{"formula": "hexagonal cadmium aluminum boride (Cd3AlB8)", "sg": "P6/mmm, #191", "xc": "LDA", "unit-cell volume (Z = 1) [Å³]": 119.1}